| Compound | Space group | Theory | Result |
|---|---|---|---|
| Li4BaP2 | R-3m | r²SCAN | conventional cell volume (hexagonal axes, Z = 3) 401.5 Å³ |
| YBiO3 | C2/c | r²SCAN | conventional cell volume 654.8 Å³; number of atoms in the cell 40 |
| AuHg4 | I4/mmm | HSE06 | conventional cell volume 228.5 Å³; number of formula units Z 2 |
| SrLaZn2Ga2 | P-3m1 | LDA | conventional cell volume (6 atoms) 134.7 Å³ |
| Sc3AlGe | Pm-3m | r²SCAN | conventional cell volume 125.6 Å³; number of formula units Z 1 |
| Sr8InGa2 | C2/m | r²SCAN | conventional cell volume (Z = 2) 866.8 Å³; volume per atom 39.40 Å³ |
| Cu2PtAl3 | Cmmm | TM | conventional cell volume (12 atoms) 160.6 Å³; volume per atom 13.38 Å³ |
| AcRuIrGe2 | I-4m2 | r²SCAN | conventional cell volume 197.7 Å³; number of formula units Z 2 |
| HgF | I4/mmm | optB88-vdW | conventional cell volume (8 atoms) 152.6 Å³ |
| ordered K1.5Na0.5O | P-4m2 | PBEsol | conventional cell volume 118.1 Å³; number of atoms in the cell 6 |
| rock-salt GaN | - | GFN1-xTB (tight binding) | conventional cell volume (Z = 4) 88.24 Å³; volume per atom 11.03 Å³ |
| PtHg2 | P4/mmm | PBE | conventional cell volume (3 atoms) 69.36 Å³ |
| TaNbO5 | Cm | PBE | conventional cell volume (Z = 2) 198.5 Å³ |
| Pb3IF5 | Cmcm | PBE | conventional cell volume 748.4 Å³; number of atoms in the cell 36 |
| Ti2CuAl | P4/mmm | PET-OMat-S (machine-learned potential) | conventional cell volume (4 atoms) 60.84 Å³ |
| TbNiB | P4/nmm | r²SCAN | conventional cell volume 95.04 Å³; number of formula units Z 2 |
| ordered In0.5Ga0.5As0.5Sb0.5 | Pm | SevenNet-0 (machine-learned potential) | conventional cell volume 357.8 Å³; number of atoms in the cell 12; volume per atom 29.81 Å³ |
| MgBeC | F-43m | PBEsol | conventional cell volume 118.6 Å³; number of formula units Z 4 |
| face-centered cubic W | - | CHGNet 0.3.0 (machine-learned potential) | conventional cell volume 66.07 Å³; number of atoms in the cell 4 |
| La3B2N5 | P21/c | r²SCAN | conventional cell volume (Z = 8) 1097 Å³; volume per atom 13.71 Å³ |
| KAlSe2 | R-3m | BEEF-vdW | conventional cell volume (hexagonal axes, 12 atoms) 297.9 Å³ |
| HfPtAl | Pnma | PBE | conventional cell volume (Z = 4) 212.2 Å³ |
| ordered Hf0.5Ti0.5MoN | Pm | r²SCAN | conventional cell volume (6 atoms) 76.32 Å³; volume per atom 12.72 Å³ |
| V7Mn | I4/mmm | PBEsol | conventional cell volume (16 atoms) 200.0 Å³ |